Computed values

monoclinic BaLaBS4 in #12
functional: WC
remark: doubtful: it includes the strain energy of another functional's geometry
formation enthalpy: -1.71 eV/atom

ZnAlNOF6 in Pnma
functional: DFT (r2SCAN)
formation enthalpy: -2.47 eV/atom

CaAl4O7 in C2/c
functional: LAK
formation enthalpy: -3.33 eV/atom
experiment: formation enthalpy -3994 kJ/mol (298 K)

orthorhombic Pd2AlCu in #51, 2/2 SL
functional: DFT (PBEsol)
formation enthalpy: -0.61 eV/atom